{"compound": "W5Nb3", "space_group": "No. 119", "method": "r2SCAN+SOC", "volume of the unit cell (Z = 2) [Å³]": 264.6}
{"compound": "Zn5CdSeTe5", "space_group": "No. 156", "method": "SevenNet-l3i5 (machine-learned potential)", "volume of the unit cell [Å³]": 356.8, "number of atoms in the cell": 12, "volume per atom [Å³]": 29.73}
{"compound": "AgAuBr6", "space_group": "No. 148", "method": "PET-MAD-S 1.6 (machine-learned potential)", "volume of the unit cell (hexagonal axes, 24 atoms) [Å³]": 690.6}
{"compound": "Cu3Ga5As2Se6", "space_group": "P-42m", "method": "HSE06", "volume of the unit cell [Å³]": 716.2, "number of atoms in the cell": 32}
{"compound": "indium nitride (InN)", "method": "r2SCAN+D3(BJ)", "volume of the unit cell [Å³]": 61.79, "number of formula units Z": 2, "volume per atom [Å³]": 15.45}
{"compound": "Eu2SrSbBr3", "space_group": "No. 123", "method": "r2SCAN+rVV10", "volume of the unit cell [Å³]": 251.2, "number of formula units Z": 1, "volume per atom [Å³]": 35.89}
{"compound": "Ce4OS6", "space_group": "No. 186", "method": "r²SCAN", "volume of the unit cell [Å³]": 485.5, "number of formula units Z": 2}
{"compound": "RbCs2OCl", "space_group": "No. 63", "method": "r2SCAN+rVV10", "volume of the unit cell [Å³]": 650.0, "number of atoms in the cell": 20}
{"compound": "CuPt5Mg2", "space_group": "No. 139", "method": "EAM (force field)", "volume of the unit cell (16 atoms) [Å³]": 243.9}
{"compound": "Ga2ZnRu2Mg", "space_group": "No. 164", "method": "PET-MAD-S 1.6 (machine-learned potential)", "volume of the unit cell [Å³]": 85.10, "number of formula units Z": 1}
{"compound": "In7Sb", "space_group": "Fm-3m", "method": "r²SCAN", "volume of the unit cell (Z = 4) [Å³]": 856.3}
{"compound": "YMgGe", "space_group": "No. 139", "method": "r²SCAN", "volume of the unit cell [Å³]": 266.8, "number of atoms in the cell": 12, "volume per atom [Å³]": 22.23}
{"compound": "CaRbSbI6", "space_group": "No. 149", "method": "PBEsol", "volume of the unit cell (9 atoms) [Å³]": 421.9}
{"compound": "wurtzite aluminum antimonide", "method": "PBEsol", "volume of the unit cell [Å³]": 117.3, "number of formula units Z": 2}
{"compound": "Fe3CoN4", "space_group": "No. 42", "method": "r²SCAN", "volume of the unit cell [Å³]": 298.3, "number of atoms in the cell": 32}
{"compound": "niobium diarsenide (NbAs2)", "space_group": "No. 181", "method": "r²SCAN", "volume of the unit cell (Z = 3) [Å³]": 151.2}
{"compound": "zinc telluride (ZnTe)", "method": "LDA", "volume of the unit cell [Å³]": 216.3, "number of atoms in the cell": 8, "volume per atom [Å³]": 27.03}
{"compound": "La2ScGa9", "space_group": "P-3m1", "method": "PET-OMAD-S (machine-learned potential)", "volume of the unit cell (Z = 1) [Å³]": 237.0}
{"compound": "Sn3Se4Te2", "space_group": "P-3m1", "method": "HSE06+D3(BJ)", "volume of the unit cell [Å³]": 236.8, "number of formula units Z": 1}
{"compound": "CsClO4·H2O", "space_group": "No. 4", "method": "r2SCAN+rVV10", "volume of the unit cell [Å³]": 264.6, "number of formula units Z": 2}
{"compound": "Zn3SeTe2", "space_group": "No. 44", "method": "Stillinger-Weber (force field)", "volume of the unit cell (Z = 2) [Å³]": 317.4}
{"compound": "InGa5P3SbAs2", "space_group": "Pm", "method": "PBEsol", "volume of the unit cell [Å³]": 277.2, "number of formula units Z": 1}
{"compound": "CuAgI2", "space_group": "P-4m2", "method": "PET-MAD-S 1.6+D3(BJ) (machine-learned potential)", "volume of the unit cell (Z = 1) [Å³]": 121.0, "volume per atom [Å³]": 30.26}
{"compound": "AuLi5N2", "space_group": "No. 164", "method": "r²SCAN", "volume of the unit cell [Å³]": 90.32, "number of formula units Z": 1}